Computed values

r²SCAN+U gives LiUSiO5 (C2/c) a field gradient Vzz (Li) of 0.20 ×10²¹ V/m², a field gradient's asymmetry (Li) of 0.96, a quadrupole coupling size (Li) of 0.197 MHz, a highest NQR line (Li) of 0.113 MHz, a field gradient Vzz (Si) of 0.99 ×10²¹ V/m² and a field gradient's asymmetry (Si) of 0.73. r2SCAN gives the Ag-Zn-Al compound Ag2Zn9Al (P4/mmm) a field gradient Vzz (Ag) of -0.68 ×10²¹ V/m², a field gradient's asymmetry (Ag) of 0.00, a field gradient Vzz (Al) of 0.13 ×10²¹ V/m², a field gradient's asymmetry (Al) of 0.00, a quadrupole coupling size (Al) of 0.466 MHz and a highest NQR line (Al) of 0.140 MHz. r²SCAN+rVV10 predicts that Cs2RbInAs2 (cesium rubidium indium arsenide) (Ibam) has a field gradient Vzz (Cs) of -9.83 ×10²¹ V/m², a field gradient's asymmetry (Cs) of 0.68, a quadrupole coupling size (Cs) of 0.815 MHz, a highest NQR line (Cs) of 0.166 MHz, a field gradient Vzz (Rb) of -8.49 ×10²¹ V/m² and a field gradient's asymmetry (Rb) of 0.29. r2SCAN predicts that gadolinium calcium oxoborate (Cm) has a field gradient Vzz (Gd) of -18.0 ×10²¹ V/m², a field gradient's asymmetry (Gd) of 0.62, a quadrupole coupling size (Gd) of 553 MHz and a highest NQR line (Gd) of 293 MHz. r2SCAN gives SrYO(BO3) (Pnma) a field gradient Vzz (Sr) of -8.89 ×10²¹ V/m², a field gradient's asymmetry (Sr) of 0.36, a quadrupole coupling size (Sr) of 65.5 MHz, a highest NQR line (Sr) of 10.8 MHz, a field gradient Vzz (Y) of 11.4 ×10²¹ V/m² and a field gradient's asymmetry (Y) of 0.16. r²SCAN+rVV10 gives In2ThCl6 (indium thorium chloride) (P21/c) a field gradient Vzz (In) of 0.48 ×10²¹ V/m², a field gradient's asymmetry (In) of 0.35, a quadrupole coupling size (In) of 8.99 MHz, a highest NQR line (In) of 1.48 MHz, a field gradient Vzz (Th) of 5.34 ×10²¹ V/m² and a field gradient's asymmetry (Th) of 0.54. r2SCAN predicts that the Au-Zn compound Au2Zn (Cmcm) has a field gradient Vzz (Zn) of 1.76 ×10²¹ V/m², a field gradient's asymmetry (Zn) of 0.88, a quadrupole coupling size (Zn) of 5.20 MHz and a highest NQR line (Zn) of 1.40 MHz. r²SCAN+rVV10 predicts that AgBi2Se4 (silver bismuth selenide) (C2/m) has a field gradient Vzz (Ag) of 4.04 ×10²¹ V/m², a field gradient's asymmetry (Ag) of 0.46, a field gradient Vzz (Bi) of 7.14 ×10²¹ V/m², a field gradient's asymmetry (Bi) of 0.28, a quadrupole coupling size (Bi) of 72.8 MHz and a highest NQR line (Bi) of 12.1 MHz.